With r2SCAN+rVV10, we obtain for tetragonal Cd₂TeSe (I-42d, #122) a binding energy of a hydrogen-like donor of 11.8 meV, an orbital radius of a hydrogen-like donor of 59.1 Å and a static permittivity that screens a point charge of 10.3.